## CuAuTe₂ (C2/m, monoclinic)
DFT-HSE06 results
calculated bandgap energy: 0.00 eV